Simulation summary

Experiment gives SrMoO4 (I41/a) a formation enthalpy of -1561.1 kJ/mol (298 K). When scheelite-type SrMoO4 in I4_1/a is calculated with r2SCAN+rVV10 (remark: doubtful: it includes the strain energy of another functional's geometry), the formation energy is -2.85 eV/atom. When CsKSnS3 in C2/m is calculated with r2SCAN+rVV10, the formation energy is -1.13 eV/atom. When Rb2Sc2NpSe6 in C2/m is calculated with r2SCAN+rVV10, the formation energy is -1.81 eV/atom. When Sc2MnAgC in P4/mmm is calculated with SOGGA (remark: not the ground state; doubtful: it includes the strain energy of another functional's geometry), the formation energy is -0.32 eV/atom. When YPd7 in Fm-3m is calculated with SG4, the formation energy is -0.42 eV/atom. When ZrRuPdGa in F-43m is calculated with DFT (r2SCAN), the formation energy is -0.64 eV/atom. We ran hybrid DFT (HSE06) on LiAl2PN4 in Pmn2_1 and found that its formation energy is -1.22 eV/atom. We ran PET-OMAD-S (machine-learned potential) on CaCu4In in F-43m and found that its formation energy is -0.18 eV/atom. When ordered Ga0.5Al0.5N in R3m is calculated with hybrid DFT (HSE06), the formation energy is -1.01 eV/atom. When CdAl2GeO6 in P-3m1 is calculated with r2SCAN+D3(BJ), the formation energy is -2.27 eV/atom. We ran r2SCAN+rVV10 on Na2ZrBr6 in R-3 and found that its formation energy is -1.69 eV/atom. When Y2Mg3Si2 in C2/m is calculated with PET-OMat-S (machine-learned potential), the formation energy is -0.46 eV/atom. We ran DFT (r2SCAN) on a randomly mixed alloy of Mn0.75Sc0.25Pd in P4/mmm and found that its formation energy is -0.60 eV/atom. When FeAl2Ge in P42/mnm is calculated with DFT (r2SCAN), the formation energy is -0.08 eV/atom. When Nb3Ti3Ge2Si in P-62m is calculated with r2SCAN+D3(BJ)+SOC, the formation energy is -0.70 eV/atom. When Sr3Zn3Ge2 in Cmcm is calculated with DFT (r2SCAN), the formation energy is -0.48 eV/atom. We ran DFT (r2SCAN) on GdAu3O6 in C2/c and found that its formation energy is -1.10 eV/atom. As measured, AgZn3 (P63/mmc) has a formation enthalpy of -21.8 kJ/mol (298 K). We ran DFT (r2SCAN) on AgZn3 in Imm2 and found that its formation energy is -0.03 eV/atom. We ran hybrid DFT (HSE06) on LiZnGaO3 in P2_1 and found that its formation energy is -1.91 eV/atom. When Ca2SnS3 in P-3m1 is calculated with DFT-PBEsol, the formation energy is -1.61 eV/atom. We ran r2SCAN+rVV10 on Sr2ZnI6 in C2/m and found that its formation energy is -1.73 eV/atom. When Ti3CdB4 in P-6m2 is calculated with DFT (r2SCAN), the formation energy is -0.84 eV/atom. When ZrPd7Al2 in I4/mmm is calculated with DFT (r2SCAN), the formation energy is -0.75 eV/atom. When La4BiAs2Te in P2/m is calculated with DFT-PBEsol, the formation energy is -1.47 eV/atom.